Formula, Symmetry, Case, Functional, Remark, Result
LiSiBS4, "I-4, #82", -, DFT-r2SCAN, -, electron density of states mass 0.49 m_e; effective density of conduction states at 300 K 8.7e+18 per cm³; distance to the next conduction band 1.48 eV; hole mass 1.0 m_e; hole density of states mass 1.0 m_e; effective density of valence states at 300 K 2.5e+19 per cm³
Mg30ZnFeO32, P4/mmm, at 300 K, r²SCAN+U, -, lattice thermal conductivity 26 W/(m K); isotopically pure lattice thermal conductivity 27 W/(m K); lattice thermal conductivity in 100 nm grains 12 W/(m K); lattice thermal diffusivity 7.8 mm²/s; isochoric heat capacity 3.30 MJ/(m³ K); heat capacity weighted anharmonic linewidth percent of frequency 0.92
OsBiRbO6, "P312, #149", -, DFT-r2SCAN, -, distance to the next valence band 1.05 eV
škáchaite (CoCaC2O6), -, "neutral point defect Va_{C}, 40-atom supercell, referenced to the pure elements", r²SCAN+rVV10, -, defect formation energy 6.0 eV
Al2MnTi, "P4/mmm, #123", -, DFT-r2SCAN, -, "electrons per atom (filled shells, Ti 3d) 3.1; band centre from the Fermi level (filled shells, Ti 3d) -1.59 eV; electrons per atom (filled shells, Mn 3d) 5.7; band centre from the Fermi level (filled shells, Mn 3d) -2.62 eV; electrons per atom (filled shells, Al 3p) 2.5; band centre from the Fermi level (filled shells, Al 3p) -3.28 eV"
AlZn2La, "Amm2, #38", -, DFT-r2SCAN, -, volume 21 Å³ per atom
C6H4AgNO2, P21/c, -, r²SCAN+rVV10, -, field gradient Vzz (Ag) -21.5 ×10²¹ V/m²; field gradient's asymmetry (Ag) 0.35; field gradient Vzz (N) -6.05 ×10²¹ V/m²; field gradient's asymmetry (N) 0.21; quadrupole coupling size (N) 2.99 MHz; highest NQR line (N) 2.40 MHz
Zn2PtSc, "Fm-3m, #225", -, DFT-r2SCAN, -, interband ε2 (3 eV) 9.2; interband ε2 (5 eV) 14
Mg2Ag3Zn3, Pmmm, -, DFT-r2SCAN, -, elastic constant (C44) 58.3 GPa; elastic constant (C55) 55.8 GPa; elastic constant (C66) 42.6 GPa
B2 MgSc, -, -, DFT-r2SCAN, -, mean spins with what they induce (Sc) 0.33 μB
Pd6CaSb4, "P-6m2, #187", -, "Meep, on r²SCAN", -, wire-grid extinction ratio at 365 nm 22.1 dB; wire-grid transmittance at 365 nm 65 %
V2TiN, "P4/nmm, #129", -, DFT-r2SCAN, -, mean Bader charge (Ti) 1.65 e; mean Bader charge (V) 0.10 e; mean Bader charge (N) -1.85 e
In3La4Si, "Pmm2, #25", -, DFT-r2SCAN, "metallic, and in good metals electrons carry most of the heat", bulk over shear modulus 1.85; longitudinal sound speed 3.85 km/s; transverse sound speed 2.15 km/s; mean sound speed 2.40 km/s; Debye temperature 226 K; minimum lattice thermal conductivity 0.46 W/(m K)
FeCoAl2, P4/mmm, "double counting: fixed, kelvin: 600", r²SCAN+DMFT at 600 K with a fixed double counting, -, "magnetic ions' share of the states at the poorer edge of the gap by DMFT, taken as 0 if there is no gap or a wide band sets it 0.00 %"
CaFeOS, P63mc, -, r²SCAN and HSE06, -, largest shear thickness coupling k2 10.7 %; largest clamped film e31f 0.82 C/m²; largest harvesting figure 6.6 GPa
ordered Sc2Te0.5Se2.5, "C2, #5", -, DFT-PBEsol, doubtful, mean electron mass 1.16 electron masses